| Formula | Space group | Functional | Remark | Heat of formation [eV/atom] |
|---|---|---|---|---|
| orthorhombic Cu2HgSn2O4 | Pmn21 | r²SCAN+rVV10 | - | -1.21 |
| rhombohedral CaGe3Te4 | R3m | r²SCAN+rVV10 | - | -0.48 |
| rhombohedral Ca2RuPt3 | R-3m | HSE06 | - | -0.69 |
| orthorhombic HfCoB4 | Pbam | r2SCAN | - | -0.61 |
| cubic V6SnSb | Pm-3 | SOGGA11 | - | -0.23 |
| BaIn2 | Imma | rVV10 | doubtful: it includes the strain energy of another functional's geometry | -0.50 |
| orthorhombic TiTa4B6 | Cmmm | r2SCAN | - | -0.94 |
| Cs3Np2Br9 | R-3c | r²SCAN+U | - | -2.03 |
| orthorhombic LaPS3 | Pna21 | r2SCAN | - | -1.35 |
| In2Al4AsPSb4 | Cm | SCAN+rVV10 | doubtful: it includes the strain energy of another functional's geometry | -0.20 |
| AuAsTe | C2/c | PBEsol | doubtful: it relaxed to a cell whose proportions differ from the given one's by over 8% | -0.05 |
| tetragonal CaFeBN | P4/nmm | r2SCAN | - | -0.76 |
| tetragonal Pt5AlSb | P4/mmm | r2SCAN | - | -0.57 |
| monoclinic NbS2Cl2 | C2/m | revPBE | it relaxed far from the starting structure | -0.98 |
| monoclinic Sr2Ni2As2N | C2/m | r2SCAN | - | -0.77 |
| rhombohedral K3ScCl6 | R-3 | LDA | doubtful: it includes the strain energy of another functional's geometry | -2.23 |
| Mg3MnCo2 | Fd-3m | r2SCAN | - | 0.03 |
| hexagonal La5MgAl3 | P63/mcm | r2SCAN | - | -0.26 |
| trigonal BaLa2Co | P-3m1 | r2SCAN | - | 0.04 |
| Mg2SbH | P4/nmm | PBEsol | - | -0.23 |
| rhombohedral PtWSe4 | R-3m | rev-vdW-DF2 | - | -0.26 |
| orthorhombic LaYO3 | - | r2SCAN | - | -3.76 |
| tetragonal Mn5Cu3 | P4/mmm | r2SCAN | - | -0.02 |
| monoclinic Ca3TiO5 | C2/m | r2SCAN | - | -3.26 |
| trigonal MgGeZn4O6 | P3 | HSE06 | doubtful: it includes the strain energy of another functional's geometry | -1.62 |
| CsK3V4N8 | P-4m2 | WC | - | -1.09 |
| Y6C3Te | P21/m | r2SCAN | - | -0.64 |
| trigonal NaTlGeF6 | P312 | r2SCAN | - | -2.67 |
| orthorhombic TaRu5 | Cmmm | r2SCAN | - | -0.10 |
| orthorhombic TiNb2MoN4 | Pmm2 | PBEsol | - | -1.25 |
| AlV4S8 | F-43m | HSEsol | - | -1.29 |
| monoclinic Hg3TeS2 | C2 | optB88-vdW | - | -0.19 |